Mn₅Pt (Pmmm, #47) / SevenNet-l3i5 (machine-learned potential) / conventional cell volume (6 atoms): 73.97 Å³
Nb₄MnRu (Pmmn, #59) / MACE-MPA-0 (machine-learned potential) / conventional cell volume: 194.3 Å³ / number of formula units Z: 2
Ge₂C (Imm2, #44) / PET-MAD-S 1.6 (machine-learned potential) / conventional cell volume: 178.6 Å³ / number of formula units Z: 4
Co3TeO6 (R3) / r2SCAN+U / conventional cell volume (hexagonal axes, Z = 3): 324.3 Å³
La₄Se₃S₃ (Pmc2₁, #26) / HISS / conventional cell volume: 533.3 Å³ / number of formula units Z: 2 / volume per atom: 26.66 Å³
CaSe₂ (Cmcm, #63) / HSE06 hybrid DFT / conventional cell volume (12 atoms): 325.2 Å³
TaVSi₃C₅ (P3m1, #156) / PET-OMat-S (machine-learned potential) / conventional cell volume: 114.6 Å³ / number of formula units Z: 1
full-Heusler HoPd₂Bi / r2SCAN meta-GGA / conventional cell volume: 323.7 Å³ / number of formula units Z: 4
Hf₃Si₃N₈ (R3, #146) / GGA-PBEsol / conventional cell volume (hexagonal axes): 481.6 Å³ / number of atoms in the cell: 42
Zn3Al (Pm-3m) / PET-OMat-S (machine-learned potential) / conventional cell volume: 61.78 Å³ / number of atoms in the cell: 4
Nd₂RhGe₆ (Amm2, #38) / r2SCAN meta-GGA / conventional cell volume (18 atoms): 378.9 Å³
Mg₂Cd₃S₃Se₂ (Imm2, #44) / HSE06 hybrid DFT / conventional cell volume: 513.2 Å³ / number of formula units Z: 2